{"compound": "AlGaS₃", "space_group": "P2₁/m", "method": "r2SCAN+rVV10", "mean Bader atomic volume of gallium [Å3]": 12.3, "mean Bader atomic volume of aluminum [Å3]": 5.6, "mean Bader atomic volume of sulfur [Å3]": 28.8}